## Na4P2S6 in C2/m
r²SCAN results
conventional cell volume (Z = 2): 544.1 Å³

## α-quartz BeF2 in P3_121
r²SCAN results
conventional cell volume (9 atoms): 97.02 Å³

## AlGaIn4N6 in P3m1
LDA results
conventional cell volume (12 atoms): 163.3 Å³
volume per atom: 13.61 Å³

## Sn2GeS3 in Pnma
r²SCAN+rVV10 results
conventional cell volume (24 atoms): 563.5 Å³
volume per atom: 23.48 Å³

## Y2NaF7 in Cmc2_1
PBE results
conventional cell volume: 556.8 Å³
number of atoms in the cell: 40
volume per atom: 13.92 Å³

## Ca2LaNbO6 in C2/m
HSE06 results
conventional cell volume (Z = 2): 284.5 Å³

## CdMgS2 in Pna2_1
PBEsol results
conventional cell volume: 377.9 Å³
number of formula units Z: 4
volume per atom: 23.62 Å³

## Sc4SiAsTe2 in P2/m
r²SCAN results
conventional cell volume: 184.2 Å³
number of atoms in the cell: 8

## InCuAl2O4 in P-6m2
r²SCAN results
conventional cell volume: 86.55 Å³
number of atoms in the cell: 8

## VMoNbO6 in Cm
PET-OMat-S (machine-learned potential) results
conventional cell volume: 225.1 Å³
number of formula units Z: 2

## Ag3Pd in Pm-3m
PBEsol+SOC results
conventional cell volume (Z = 1): 64.05 Å³

## ZnMg3Cd4S2Te6 in Cm
PBEsol results
conventional cell volume: 970.8 Å³
number of formula units Z: 2